At the LDA level, rhombohedral ordered ZnS0.75Te0.25 [R3m] shows a cell volume (hexagonal axes, 24 atoms) of 497.3 Å³.